First-principles data

monoclinic AuMo (P21/m, #11) by r²SCAN -> volume of the unit cell (Z = 2) 67.67 Å³, volume per atom 16.92 Å³
ε-CoSi by SevenNet-0+D3(BJ) (machine-learned potential) -> volume of the conventional unit cell (Z = 4) 84.28 Å³
palmierite-type Mo2PbK2O8 by GGA-PBEsol -> cell volume (hexagonal axes) 645.4 Å³, number of formula units Z 3
cubic CsTe2O6 (Fd-3m, #227) by GGA-PBEsol -> cell volume (72 atoms) 1143 Å³, volume per atom 15.88 Å³
tetragonal CrRb3F7 (P4/mbm, #127) by r²SCAN+U -> unit cell volume (Z = 2) 378.4 Å³
tetragonal MnS (I-4m2, #119) by r²SCAN -> cell volume V (4 atoms) 85.24 Å³
CsNaY3(O2)F9 (Ama2) by r²SCAN+rVV10 -> unit-cell volume 994.6 Å³, number of atoms in the cell 64
hexagonal Co2B (P6222, #180) by r²SCAN -> conventional cell volume 154.6 Å³, number of atoms in the cell 18
trigonal Cs2TeO3 (P-3, #147) by r²SCAN -> cell volume V 319.7 Å³, number of formula units Z 2
hexagonal MoTiCN (P-6, #174) by r²SCAN -> cell volume V (12 atoms) 130.0 Å³
monoclinic CoLa2CaO6 (P21/c, #14) by r²SCAN+rVV10 -> cell volume V (20 atoms) 253.2 Å³
PtSO4 (I-4) by SCAN -> volume of the conventional unit cell 144.5 Å³, number of atoms in the cell 12
orthorhombic Sn6NiLu2 (Cmmm, #65) by r²SCAN -> conventional cell volume (18 atoms) 423.5 Å³, volume per atom 23.53 Å³
monoclinic Sc5SbP3Se (Cm, #8) by PET-OMat-S (machine-learned potential) -> unit cell volume (20 atoms) 409.2 Å³
monoclinic SiWO5 (Pm, #6) by PET-OMat-S (machine-learned potential) -> conventional cell volume (Z = 1) 98.86 Å³
cubic ZnAc (Pm-3m, #221) by r²SCAN -> conventional cell volume 59.40 Å³, number of atoms in the cell 2